Within r2SCAN+U, K3Sr2PuO6 (potassium strontium plutonium oxide) in C2/m, no. 12 is found to have a magnetization M of 0.25 μB/atom. Within r2SCAN, intermetallic LaAu in Pnma, no. 62 is found to have a ρλ along the worst axis of 29.1 ×10⁻¹⁶ Ω m².